Compound	Symmetry	Method	Remark	Result
BaMnSb2	I4/mmm	DFT (PBE)	not the ground state	cell volume (16 atoms) 494.5 Å³; volume per atom 30.90 Å³
BaLaHf2O6	P4/mmm	HSE06 hybrid DFT	-	cell volume (Z = 1) 142.2 Å³
Al4As3Bi	P-43m	r2SCAN meta-GGA	-	cell volume (8 atoms) 199.7 Å³
beta-sodium ferrite	-	LAK	-	cell volume 217.1 Å³; number of atoms in the cell 16
In2AlSb3	Cm	PET-OMAD-S (machine-learned potential)	-	cell volume (Z = 2) 305.1 Å³
C16H6O10Ti2	I4_122	r²SCAN+rVV10	-	cell volume (136 atoms) 2727 Å³
CuCoNi	I4mm	SevenNet-l3i5 (machine-learned potential)	-	cell volume (Z = 2) 66.82 Å³
InAl4GaTe3Se3	Cm	PET-OMAD-S+D3(BJ) (machine-learned potential)	-	cell volume 632.7 Å³; number of formula units Z 2
ZrHfAg	P4/nmm	DFT (PBEsol)	-	cell volume (Z = 2) 120.4 Å³; volume per atom 20.07 Å³
YCoTeSe	P3m1	DFT-LDA	-	cell volume (4 atoms) 78.29 Å³
Rb2Li2TeSe	P4mm	r²SCAN+rVV10	-	cell volume 173.3 Å³; number of formula units Z 1
CFN	Pmmn	r²SCAN+D3(BJ)	-	cell volume (Z = 2) 102.1 Å³